Simulation summary

crystal  symmetry  method  width of hyperbolic range [eV]  mean interband ε2 from 800 to 2500 nm
Sn2ZnPdBa  #129  r2SCAN meta-GGA  0.00  29
GaCuMg  #74  r2SCAN meta-GGA  0.00  59
Nb12In3Si  Pmmm  r2SCAN meta-GGA  0.00  47
Ga5Ag12Ca2  #166  r2SCAN meta-GGA  0.00  71